formula, space group, system, functional, remark, binding energy for single-Be insertion [eV]
Hf2B3, Cmcm, Be_i defect, r²SCAN, "with one B atom pushed out of its site, with the framework broken", -3.21